DFT results

Formula	Space group	Method	Mass per unit volume [g/cm3]	Energy relative to competing phases [meV/atom]	Cohesive energy [eV atom⁻¹]
LuAgS2	Pnma	r2SCAN	6.64	-12	4.79
Li4RhOsO6	C2	r2SCAN	6.38	-12	4.76
Ca6ZrO8	Fm-3m	r2SCAN	3.51	16	6.06
Ti$_{5}$Te$_{4}$	No. 87	r2SCAN+rVV10	6.34	-71	4.64